First-principles data

IrHfSb in P-42m, tetragonal by PET-OMat-S (machine-learned potential) → formation energy -0.68 eV per atom
Ti4Ru3Al in Pmmm by PET-OMat-S (machine-learned potential) → formation energy -0.62 eV per atom
InCo5 in Cmmm, orthorhombic by DFT (r2SCAN) → formation energy 0.14 eV per atom
Zr4Nb4Si8Sb4Se3S in P4mm by DFT (r2SCAN) → formation energy -0.81 eV per atom